First-principles data

When non-crystalline niobium-nickel-titanium-zirconium (25 at.% Nb, 25 at.% Ni, 25 at.% Ti and 25 at.% Zr) is calculated with r2SCAN meta-GGA (remark: a learned potential made the glass; this method failed its lab check), the total thermal conductivity at 300 K is 5.69 W/(m K), the electronic thermal conductivity at 300 K is 4.99 W/(m K) and the vibrational thermal conductivity at 300 K is 0.70 W/(m K).